Task: estimate the PBEsol+DMFT result for IrCrTe [Cmcm, No. 63] (+1.2% [010]/[001] shear strain).
Answer: electronic heat capacity coefficient γ 3.426 mJ/(mol K²)

Task: estimate the r2SCAN result for Cu5Sn4 in which Ni and Ga respectively replace 2 of 15 Cu and 4 of 12 Sn atoms.
Answer: volume change on forming from the elements -6.96 %, heat of formation -0.1011 eV/atom and energy above competing phases 0.0229 eV/atom

Task: estimate the r²SCAN+rVV10 result for Ba6GeO2 [C2/m, No. 12].
Answer: energy above hull 73 meV/atom, cohesive energy 3.99 eV/atom, states at Fermi level 0.23 per eV per atom, unenhanced Sommerfeld coefficient 4.86 mJ/(mol K²) and density 4.52 g/cm³

Q: What does a learned potential, harmonic, on a structure that the potential relaxed and DFT didn't give for CoFe3B4 [Pm, No. 6]?
A: The ratio of the lowest phonon gap's upper edge to its lower (1 if there is no gap) by a learned potential is 1.41, the zero-point energy by a learned potential is 75.7 meV per atom and the vibrational entropy at 298 K by a learned potential is 124.0 J/(mol K).

Q: What does r2SCAN give for K2Si4O9 [P63/m]?
A: The isochoric heat capacity (50 K) is 36 J/(mol K), the isochoric heat capacity (100 K) is 96 J/(mol K), the isochoric heat capacity (200 K) is 183 J/(mol K), the isochoric heat capacity (298 K) is 242 J/(mol K), the isochoric heat capacity (600 K) is 324 J/(mol K) and the isochoric heat capacity (1000 K) is 354 J/(mol K).
In the lab, K2Si4O9 (A) shows a heat capacity of 71.877 cal/(mol K) (298 K).

Task: estimate the r2SCAN result for YSc2MgN [P4/mmm].
Answer: energy above hull 67 meV/atom, cohesive energy 4.59 eV/atom, states at Fermi level 0.74 per eV per atom, unenhanced Sommerfeld coefficient 8.70 mJ/(mol K²) and density 3.61 g/cm³

Q: What does r2SCAN give for TiYGe3 [P63/mmc, No. 194]?
A: The energy above hull is 34 meV/atom, the cohesive energy is 4.73 eV/atom, the states at Fermi level is 0.24 per eV per atom, the unenhanced Sommerfeld coefficient is 2.90 mJ/(mol K²) and the density is 6.11 g/cm³.

Task: estimate the r2SCAN result for IrNi3Zr2Si4 [P-4m2, No. 115].
Answer: energy above hull 2 meV/atom, cohesive energy 6.00 eV/atom, states at Fermi level 0.28 per eV per atom, unenhanced Sommerfeld coefficient 6.6 mJ/(mol K²), density 7.88 g/cm³ and formation energy with spin-orbit coupling -0.884 eV/atom

Q: What does r2SCAN give for amorphous Ni55Ta20Si15Al10 (remark: a learned potential made the glass)?
A: The vibrational entropy at 300 K is 3.57 k_B per atom and the zero-point energy is 38.9 meV/atom.

Q: What does r2SCAN give for CoCaOS [P63mc, No. 186]?
A: The isochoric heat capacity (50 K) is 16.4 J/(mol K), the isochoric heat capacity (100 K) is 42.8 J/(mol K), the isochoric heat capacity (200 K) is 73.6 J/(mol K), the isochoric heat capacity (298 K) is 86.0 J/(mol K), the isochoric heat capacity (600 K) is 96.0 J/(mol K) and the isochoric heat capacity (1000 K) is 98.4 J/(mol K).

Task: estimate the r2SCAN result for In4ZnAu [P4/mmm, No. 123].
Answer: energy above hull 0.0 meV/atom, cohesive energy 2.58 eV/atom, states at Fermi level 0.36 per eV per atom, unenhanced Sommerfeld coefficient 5.04 mJ/(mol K²), density 8.51 g/cm³ and formation energy with spin-orbit coupling -0.173 eV/atom

Q: What does r2SCAN give for ordered Ta0.5Nb0.5Mo3 [P4/mmm, No. 123]?
A: The energy above hull is 9 meV/atom, the cohesive energy is 6.13 eV/atom, the states at Fermi level is 0.53 per eV per atom, the unenhanced Sommerfeld coefficient is 4.96 mJ/(mol K²), the density is 10.95 g/cm³ and the formation energy with spin-orbit coupling is -0.107 eV/atom.

Task: estimate the r2SCAN result for ZnSr2Ba8 [Immm, No. 71].
Answer: energy above hull 36 meV/atom, cohesive energy 1.96 eV/atom, states at Fermi level 0.80 per eV per atom, unenhanced Sommerfeld coefficient 20.7 mJ/(mol K²) and density 3.42 g/cm³

Q: What does r²SCAN+U give for AlGaCoO4 [P4122, No. 91]?
A: The vibrational entropy (50 K) is 2.8 J/(mol K), the vibrational entropy (100 K) is 17.5 J/(mol K), the vibrational entropy (200 K) is 61.6 J/(mol K), the vibrational entropy (298 K) is 105.0 J/(mol K), the vibrational entropy (600 K) is 205.8 J/(mol K) and the vibrational entropy (1000 K) is 290.5 J/(mol K).

Task: estimate the r2SCAN result for CuSc2Si [P21/m, No. 11].
Answer: energy above hull 36 meV/atom, cohesive energy 4.73 eV/atom, states at Fermi level 0.61 per eV per atom, unenhanced Sommerfeld coefficient 5.72 mJ/(mol K²) and density 4.17 g/cm³

Task: estimate the r2SCAN result for BiSrO2F [P21/m, No. 11].
Answer: isochoric heat capacity (50 K) 29.5 J/(mol K), isochoric heat capacity (100 K) 62.0 J/(mol K), isochoric heat capacity (200 K) 94.5 J/(mol K), isochoric heat capacity (298 K) 108.0 J/(mol K), isochoric heat capacity (600 K) 120.0 J/(mol K) and isochoric heat capacity (1000 K) 123.0 J/(mol K)

Q: What does r2SCAN give for GaCuPtRh [F-43m, No. 216]?
A: The energy above hull is 0.0 meV/atom, the cohesive energy is 4.96 eV/atom, the states at Fermi level is 0.33 per eV per atom, the unenhanced Sommerfeld coefficient is 3.08 mJ/(mol K²), the density is 13.32 g/cm³ and the formation energy with spin-orbit coupling is -0.480 eV/atom.

Q: What does PBEsol+DMFT give for CoNbTiSi2 [C2/m, No. 12]?
A: The electronic heat capacity coefficient γ is 7.740 mJ/(mol K²).

Task: estimate the r²SCAN+U result for VB4O7 [Cmcm, No. 63].
Answer: vibrational entropy (50 K) 1 J/(mol K), vibrational entropy (100 K) 13 J/(mol K), vibrational entropy (200 K) 53 J/(mol K), vibrational entropy (298 K) 102 J/(mol K), vibrational entropy (600 K) 240 J/(mol K) and vibrational entropy (1000 K) 372 J/(mol K)

Q: What does r²SCAN+rVV10 give for NiIrSe4 [P2/m]?
A: The energy above hull is 30 meV/atom, the cohesive energy is 4.24 eV/atom, the states at Fermi level is 0.33 per eV per atom, the unenhanced Sommerfeld coefficient is 4.74 mJ/(mol K²), the density is 8.26 g/cm³ and the formation energy with spin-orbit coupling is -0.351 eV/atom.

Q: What does r2SCAN give for Ga5As3S3 [Pmm2, No. 25]?
A: The vibrational entropy (50 K) is 38 J/(mol K), the vibrational entropy (100 K) is 112 J/(mol K), the vibrational entropy (200 K) is 244 J/(mol K), the vibrational entropy (298 K) is 340 J/(mol K), the vibrational entropy (600 K) is 522 J/(mol K) and the vibrational entropy (1000 K) is 661 J/(mol K).

Q: What does PBEsol+DMFT at 600 K with a fixed double counting give for SnInV6 [P4/mmm, No. 123] (double counting: fixed, bands: pbesol, kelvin: 600)?
A: The magnetic ions' share of the states at the poorer edge of the gap by DMFT, taken as 0 if there is no gap or a wide band sets it is 0.00 % and the electronic heat capacity coefficient by DMFT is 56 mJ/(mol K²).

Q: What does r2SCAN give for W4NbTa4 [I4/mmm, No. 139]?
A: The energy above hull is 37 meV/atom, the cohesive energy is 7.85 eV/atom, the states at Fermi level is 0.83 per eV per atom, the unenhanced Sommerfeld coefficient is 17.73 mJ/(mol K²), the density is 16.93 g/cm³ and the formation energy with spin-orbit coupling is -0.057 eV/atom.

Q: What does r²SCAN+rVV10 give for CaGeBi [Cmcm, No. 63]?
A: The energy above hull is 136 meV/atom, the cohesive energy is 3.43 eV/atom, the states at Fermi level is 0.36 per eV per atom, the unenhanced Sommerfeld coefficient is 2.58 mJ/(mol K²), the density is 6.62 g/cm³ and the formation energy with spin-orbit coupling is -0.483 eV/atom.